Computed values

## Ba2RhIrSb2 (P-4m2)
r2SCAN+rVV10 results
unit cell volume: 164.2 Å³
number of formula units Z: 1